First-principles data

AcV₃(BO₃)₄ (R3) / r²SCAN + SOC / net spin magnetization: 0.33 T
ZrVPt₆ (P4/mmm) / r²SCAN + SOC / net spin magnetization: 0.15 T
HfVSn₄ (I4/mcm) / r²SCAN + SOC / net spin magnetization: 0.08 T
Mn₂Pt₉In (P4/mmm) / r²SCAN + SOC / net spin magnetization: 0.58 T
Li₂CrTiS₄ (P2/m) / r²SCAN + SOC / net spin magnetization: 0.18 T
Ni14GaSi (P4/mmm) / r²SCAN + SOC / net spin magnetization: 0.56 T
Zr₆MnFe (Amm2) / r²SCAN + SOC / net spin magnetization: 0.24 T
Fe₃Pt (I4/mmm) / r²SCAN + SOC / net spin magnetization: 2.06 T; vs expt.: Fe3Pt (Cu3Au (L1_2) type, ordered, Pm-3m): saturation moment per atom = 2.2 μB (extrapolated to 0 K, magnetization)
Fe₂Rh₅Ga (Pbam) / r²SCAN + SOC / net spin magnetization: 1.03 T
V₆MnNi (P4/mmm) / r²SCAN + SOC / net spin magnetization: 0.07 T
Sc₂Co₂Ge (Immm) / r²SCAN + SOC / net spin magnetization: 0.15 T
CoRh2Pt3 (P21/m) / r²SCAN + SOC / net spin magnetization: 0.65 T
Sc₂CoSn₂ (I4₁/amd) / r²SCAN + SOC / net spin magnetization: 0.11 T
La₃MnN₅ (I4/mcm) / r²SCAN + SOC / net spin magnetization: 0.09 T
BaNi2Ir (R-3m) / r²SCAN + SOC / net spin magnetization: 0.11 T
L12 Ni₃Cu / r²SCAN + SOC / net spin magnetization: 0.47 T